Simulation summary

[DFT (PBE)] surface with Cl–Si(O)–S–Si–OH dimers at an applied strain of +1.5%: strain and steric energy = 0.92 eV per dimer, ionisation potential = 5.80 eV